DFT-r2SCAN run on orthorhombic BaPt3Al5 in Cmcm, No. 63 finished: EFG Vzz (Ba) = 1.08 ×10²¹ V/m², modulus of the barium nuclear quadrupole coupling e²Qq/h = 6.16 MHz, max. NQR freq. (Ba) = 3.16 MHz
r2SCAN+rVV10 run on TaV2Se2S4 in P3m1 finished: EFG Vzz (Ta) = -17.4 ×10²¹ V/m², EFG asymmetry parameter η at the Ta site = 0.00, modulus of the tantalum nuclear quadrupole coupling e²Qq/h = 1333 MHz, max. NQR freq. (Ta) = 286 MHz